Cu5RuTi6 (space group Cmm2, no. 35), (010) surface plane, 19.6-Å-thick slab
functional: HSE06
DOS near EF (about ±0.2 eV): 0.544 states/eV per atom

H3O7UV (space group P2_1/c, no. 14)
functional: r2SCAN+rVV10
shear modulus: 23.6 GPa
elastic modulus: 60.4 GPa
Poisson ratio: 0.28
density: 4.92 g/cm³
K: 40.7 GPa
elastic anisotropy index Aᵁ: 1.7

AgH4Li3Se4 (space group P2, no. 3)
functional: LMBJ
CBM effective mass: 0.58 m0

Ni2Sn7Y3 (space group Cmmm, no. 65)
functional: r2SCAN
n(Sn 5p) per atom summed over filled states: 2.8
mean energy of the filled tin 5p states measured from the Fermi level: -3.36 eV

Mn3AsO8 (space group P63mc)
functional: r2SCAN+U
NN As–O separation: 1.82 angstrom
NN Mn–O separation: 1.88 angstrom

Mg2SSe (space group P3m1, no. 156), Se-on-S antisite (Se_S)
functional: r2SCAN with HSE06 band edges
remark: Its formation energy is below zero at every Fermi level, so either the crystal takes up this defect in bulk, or a competing phase that would limit it isn't listed
no-phonon line energy for electron trapping by the defect in charge state +1: 3.53 eV
relaxation energy for electron capture in charge state +1: 1.39 eV
⟨ħω⟩ (e⁻ capture, initial q = +1): 19 meV
S (Huang–Rhys, lower bound) for e⁻ capture at q = +1: 74.8
classical electron capture barrier ΔEb (initial charge +1): 0.82 eV
PL peak position for radiative electron capture by the +1 charge state: 2.14 eV

CaCu2Sr3 (space group P4/mmm, no. 123)
functional: SevenNet-0 (machine-learned potential)
formation enthalpy: 0.01 eV/atom

Be5Se2Te3 (space group I-4m2, no. 119), Te interstitial (Te_i), in the growth environment that most promotes this defect
functional: r2SCAN with HSE06 band edges
remark: further charges may be stable
formation energy E_f of the defect with charge +2 for a Fermi level at the top of the valence band: 3.72 eV
formation energy E_f of the defect with charge +1 for a Fermi level at the top of the valence band: 4.02 eV

CoO6RhY2 (space group P2_1/c, no. 14)
functional: r2SCAN+U
EFG Vzz (Y): -7.39 ×10²¹ V/m²
quadrupole asymmetry parameter for yttrium: 0.34
EFG Vzz (Co): -2.04 ×10²¹ V/m²
quadrupole asymmetry parameter for cobalt: 0.72
abs(CQ) for Co: 20.7 MHz
maximum cobalt nuclear quadrupole resonance (NQR) frequency: 4.20 MHz

F2O3Sr4 (space group C2/m, no. 12)
functional: r2SCAN
NN Sr–O separation: 2.45 angstrom
NN Sr–F separation: 2.49 angstrom

Rh3Y4Zn (space group Pmmm, no. 47), (011) surface plane, a half layer of YZn termination above YRh
functional: r2SCAN
Zn surface-atom displacement along the outward normal, referenced to the slab center: 0.25 angstrom
Y surface-atom displacement along the outward normal, referenced to the slab center: -0.39 angstrom

Br3CsTl (space group R-3, no. 148)
functional: r2SCAN+rVV10
density: 5.01 g/cm³

Sn3Si7 (space group I-4m2), -3% uniaxial strain along [110]
functional: SevenNet-l3i5 (machine-learned potential)
strain energy: 4.611 meV atom⁻¹
uniaxial stress (tension positive): -1.951 GPa

I8In2Mn (space group C2/m, no. 12)
functional: r2SCAN+U+rVV10
Curie–Weiss temperature: -2.5 K

AcSCl (space group F-43m), +1% biaxial strain in the (111) plane
functional: HSE12
calculated minimum direct band gap: 5.140 eV
strain energy: 1.244 meV atom⁻¹
average in-plane stress (tensile positive): 0.735 GPa

cubic F2Sr
functional: r2SCAN
highest polar LO phonon frequency: 388 cm^-1
measured: zone-centre LO phonon 366 cm⁻¹ (fluorite)

NiAs-type CrTe
functional: r2SCAN
bare intraband plasma frequency ħω_p: 3.10 eV
smallest principal Drude plasma energy ħω_p: 2.62 eV
lowest volume plasmon energy Ep: 17.40 eV
αs (opaque sample): 57 %
luminous transmittance T_lum for a 10 nm thin film: 67 %
spectral width of the hyperbolic regime: 0.00 eV

O26Si4Sr3Ta6 (space group P-62m, no. 189), vacancy on the Ta sublattice (V_Ta)
functional: DD-RSH-CAM
remark: further charges may be stable
E_CBM - E(3+/2+): 4.68 eV
E(2+/0) - E_VBM: 2.91 eV
E_CBM - E(2+/0): 3.45 eV
E(0/1-) - E_VBM: 3.26 eV
E_CBM - E(0/1-): 3.11 eV

hexagonal La(0001)/AlAs(110) junction
functional: r2SCAN+rVV10
minimum atom–atom distance between film and substrate: 2.99 angstrom
interface dipole Δ: -1.04 eV

B6Er2Ni3 (space group Cmmm, no. 65)
functional: r2SCAN
real part of the dielectric function at 633 nm: -5.2
dielectric loss factor ε″ at 633 nm wavelength: 19

AlBa2In3Se4Te4 (space group Pm, no. 6)
functional: PET-MAD-S 1.6 (machine-learned potential)
formation enthalpy: -1.16 eV/atom

Pt3V5 (space group P-4m2, no. 115)
functional: PBEsol
elastic constant C33: 350.8 GPa
elastic constant C44: 66.98 GPa
Poisson's ratio (Hill): 0.353
longitudinal sound velocity vl (polycrystalline): 5.282 km/s
S-wave velocity of the polycrystalline material: 2.517 km/s
Debye temperature from elastic constants: 351.9 K

CrSeBr (space group C2/m), spins up-up-down
functional: rVV10
net magnetization: 0.33 Bohr magnetons per atom

Ge2NiTa2Zr4 (space group Amm2, no. 38)
functional: r2SCAN
mean atomic volume: 18.5 Å³/atom